We ran r²SCAN on MgLa3C (C2/m) and found that its formation enthalpy is -0.1 eV atom⁻¹. When C10H22Cl2CuN2O8S2 (P-1) is calculated with r2SCAN+rVV10, the depth of the opposite-spin VBM below the overall VBM is 1.38 eV and the spin splitting between the conduction band edges is 2.83 eV. We ran LDA on C14H14Cl2N2OZn (P-1) (remark: doubtful) and found that its direction-averaged hole mass m_h (harmonic mean) is 1.913 m_0. We ran r2SCAN with spin–orbit coupling on holes in GaAgP2S6 (C2) and found that its maximum S²σ/τ at room temperature is 14 ×10¹⁰ W/(m K² s), its maximum S²σ/τ at 600 K is 25 ×10¹⁰ W/(m K² s) and its maximum S²σ/τ at 900 K is 30 ×10¹⁰ W/(m K² s). When the (211) surface of La2Pd2O7 (Fd-3m) is calculated with r2SCAN+rVV10, the γ_surf is 1.6 J/m2. We ran r²SCAN on Pd2Ni2ZrHf2P4 (Pm) and found that its formation enthalpy is -1.0 eV atom⁻¹. We ran HSE06 on amorphous Si51Ta32Al17 oxynitride with 35% N (remark: a learned potential made the glass) and found that its calculated electronic band gap taking tail states into account is 3.209 eV. When HgNa4Br4 (I4/m) is calculated with r2SCAN+rVV10, the principal component of the electric field gradient at the sodium site is 0.58 ×10²¹ V/m², the η_Q(Na) is 0.11, the magnitude of the Na quadrupole coupling constant is 1.46 MHz, the highest zero-field quadrupole resonance frequency of the Na nuclei is 0.729 MHz, the principal component of the electric field gradient at the bromine site is -1.12 ×10²¹ V/m² and the η_Q(Br) is 0.40. When Ga5Au3Ca2 (Ibam) is calculated with r²SCAN, the unscreened plasma energy of the conduction electrons is 4.62 eV, the unscreened plasma energy (minimum over polarisation directions) is 4.43 eV, the ħω of the lowest plasmon is 12.83 eV, the −Re(ε)/Im(ε) at a wavelength of 633 nm is 0.53, the total solar absorptance of an opaque surface is 31 % and the light transmittance τ_v of a 10 nm layer is 29 %. When Cu2ScInO4 (P-3m1) is calculated with r²SCAN, the conduction-band Fröhlich electron–phonon coupling constant is 1.02, the polaron binding energy E_pol (electron) is 65 meV, the electron effective mass including polaronic renormalisation is 0.64 m_0, the Frohlich coupling strength for holes is 3.03 and the polaron binding energy E_p (holes) is 200 meV. We ran r2SCAN+rVV10 on Tl3CeCl7 (Cm) and found that its ΔE_hull is 34 meV/atom, its cohesive energy is 3.59 eV atom⁻¹, its D_calc is 5.13 g cm⁻³ and its E_form (SOC) is -1.672 eV atom⁻¹. We ran r²SCAN on Ga3AgSc2 (P3m1) and found that its principal component of the electric field gradient at the silver site is 4.79 ×10²¹ V/m² and its η_Q(Ag) is 0.00. We ran r2SCAN+U on NiZnO2 (Fd-3m) and found that its rigidity modulus is 85 GPa and its Young's modulus (Y) is 225 GPa. When Zn2Rh2La3Si4 (Immm) is calculated with r²SCAN, the volume is 20 Å³ per atom. When Pt5PdSc6 (Cmmm) is calculated with r²SCAN, the bulk modulus B_0 is 144 GPa. We ran rev-vdW-DF2 on PbPt2S3Se3 (Cm) and found that its volume is 22 Å³ per atom.